DFT results

| Crystal | Space group | Case | Functional | Result |
|---|---|---|---|---|
| rhombohedral Ag8OF6 | R-3 | - | HSE | ion-clamped dielectric constant 4.57; refractive index (RI) 2.14; double refraction 0.109; normal-incidence reflectance below the band gap 0.131; high-frequency polarizability α_∞ 29.1 Å³ per formula unit |
| orthorhombic Al2Cs2Si3O10 | Fdd2 | mobile electrons | r2SCAN+SOC | thermoelectric power (TEP) at 600 K with doping of 1e+18 per cubic centimetre -482 μV K⁻¹; thermoelectric power (TEP) at 600 K with doping of 1e+19 per cubic centimetre -287 μV K⁻¹; thermoelectric power (TEP) at 600 K with doping of 1e+20 per cubic centimetre -116 μV K⁻¹ |
| hexagonal Pd3Zr | P63/mmc | - | r²SCAN | average QTAIM atomic volume of Zr 12.6 Å³; average QTAIM atomic volume of Pd 17.2 Å³ |
| monoclinic FeCaBaN2 | C2/m | temp. 600 K | r²SCAN | size of cubic forces relative to harmonic forces in per cent for classical thermal motion 27; percentage share of four-phonon interactions in the scattering of heat-conducting phonons 9; off-diagonal contribution to lattice thermal conductivity in percent 6 |
| triclinic GaPSSe3 | P1 | - | PBE0 | lowest zone-centre optic mode frequency (negative when imaginary) 57.74 cm⁻¹ |
| Ag4CaSb2 | R-3m | - | GGA-PBEsol | formation enthalpy -0.29 eV/atom |
| KBaPO4 | Pnma | - | r²SCAN | m*_DOS (electrons) 0.49 m_e; effective conduction band density of states (300 K) 8.6e+18 cm^-3; ΔE to next CB 0.87 eV; hole effective mass m_p* 5.5 m_e; valence-band density-of-states effective mass 9.5 m_e; valence band effective density of states N_v at 300 K 7.3e+20 cm^-3 |
| tetragonal TiGe2O6 | P42/mnm | temperature: 900, bands: hse06, carriers: holes, doping: 19 | AMSET without the carriers' screening of phonons (r2SCAN's bands fitted to HSE06's, with spin-orbit coupling) | p-type Seebeck coefficient S (10¹⁹ cm⁻³, 900 K, AMSET) 453 μV K⁻¹; AMSET-calculated p-type power factor maximized over carrier concentration at 900 K 2.5 μW/(cm K²); peak thermoelectric power factor (PF) for holes along the most favorable axis calculated with AMSET at 900 K 2.7 μW/(cm K²); p-type power factor anisotropy at 900 K (AMSET, best-axis peak over worst-axis value at the same doping) 1.5; figure of merit zT at 900 K and optimal hole doping, using an assumed value of κ_l 0.19 |
| orthorhombic C20H10N4O4 | Cmce | - | r2SCAN+rVV10 | average C Bader charge 0.44 e; average H Bader charge 0.10 e; average O Bader charge -1.19 e; average N Bader charge -1.28 e |
| V2RuIr | P21/m | - | r²SCAN | second-order elastic constant C11 418 GPa; second-order elastic constant C12 195 GPa; second-order elastic constant C13 194 GPa; second-order elastic constant C22 345 GPa; second-order elastic constant C23 210 GPa; second-order elastic constant C33 442 GPa |
| nalipoite (Li2NaPO4) | - | - | GW (G0W0@r2SCAN) | calculated band gap 9.19 eV |
| Ga3AlP4 | P-43m | Al vacancy | HSE | (+1/+3) defect level above the top of the valence band 0.59 eV; (+1/+3) defect level below the bottom of the conduction band 1.70 eV; (−2/+1) defect level above the top of the valence band 1.16 eV; (−2/+1) defect level below the bottom of the conduction band 1.13 eV; (−3/−2) defect level above the top of the valence band 1.36 eV; (−3/−2) defect level below the bottom of the conduction band 0.93 eV |
| tetragonal IrBaK2O4 | I-4m2 | - | AK13 | net magnetic moment μ 0.00 μB per atom |
| cubic Al3Be5B4 | P-43m | - | r²SCAN | modulus of elasticity in shear 143 GPa; elastic modulus 324 GPa |
| monoclinic ZnCoSc4 | C2/c | - | r²SCAN | net magnetic moment μ 0.00 μB per atom |
| MgCdZn5Se7 | R3m | - | r²SCAN | lowest zone-centre optic mode frequency (negative when imaginary) 24.11 cm⁻¹ |